Simulation summary

Ti4CoIr3 in I4/mmm / DFT (r2SCAN) / Fermi-level density of states: 0.71 per eV per atom
Li5MnPt6 in Immm, ferromagnetic / DFT (PBEsol) / magnetization M: 0.33 μB per atom
alluaudite-type Na3In2(PO4)3, (010) surface plane, outermost layer half a layer of Na2O4, subsurface Na, from the bulk band edges / hybrid DFT (HSE06) / valence band maximum below the vacuum level: 7.99 eV
CdIn2Se4 in I-42m, for T = 300 K / r²SCAN+rVV10 / median mean free path of heat-carrying phonons: 44 nm / median heat-carrier speed: 1.5 km/s / median relaxation time τ of the heat carriers: 27 ps